Computed values

With r2SCAN+SOC, we obtain for CaPdTe (space group P63/mmc) (remark: The undoped crystal's own electrons and holes change the coefficient by 10 μV/K or more up to 10¹⁸ per cm³ at 300 K, up to 10¹⁹ at 600 K and up to 10²⁰ at 900 K, and the second set's often at heavier doping and lower temperature too. Those values hang on the gap, and on giving electrons and holes the same relaxation time. r2SCAN usually makes a gap too narrow. HSE06 gives these bands a gap of 0.14 eV) a undoped Seebeck coefficient with scattering by density of states (300 K) of -45 μV/K, a undoped Seebeck coefficient with scattering by density of states (600 K) of -3 μV/K and a undoped Seebeck coefficient with scattering by density of states (900 K) of 42 μV/K.
Calculations on Ca3VN3 (space group Cmcm) with HSE06+SOC yield a undoped Seebeck coefficient with scattering by density of states (900 K) of -295 μV/K.
Calculations on CuAlZrS₄ (space group No. 74) with HSE06+SOC yield a undoped Seebeck coefficient with scattering by density of states (600 K) of -684 μV/K and a undoped Seebeck coefficient with scattering by density of states (900 K) of -462 μV/K.
Calculations on Be₂Ge₂AsP₃ (space group No. 5) with HSE06+SOC yield a undoped Seebeck coefficient with scattering by density of states (900 K) of 12 μV/K.
Calculations on Si2Te3S (space group Cm) with r2SCAN+SOC (remark: The undoped crystal's own electrons and holes change the coefficient by 10 μV/K or more up to 10¹⁹ per cm³ at 900 K, and the second set's often at heavier doping and lower temperature too. Those values hang on the gap, and on giving electrons and holes the same relaxation time. r2SCAN usually makes a gap too narrow. HSE06 gives these bands a gap of 1.38 eV) yield a undoped Seebeck coefficient with scattering by density of states (600 K) of -762 μV/K and a undoped Seebeck coefficient with scattering by density of states (900 K) of -525 μV/K.
With r2SCAN+SOC, we obtain for MgAl₂Se₄ (space group No. 166) a undoped Seebeck coefficient with scattering by density of states (900 K) of -919 μV/K.
Calculations on ordered Sn₀.₅Ge₀.₅S (space group No. 26) with HSE06+SOC yield a undoped Seebeck coefficient with scattering by density of states (600 K) of 275 μV/K.
Calculations on ordered SnSe₀.₅S₁.₅ (space group No. 6) with HSE06+SOC yield a undoped Seebeck coefficient with scattering by density of states (900 K) of -585 μV/K.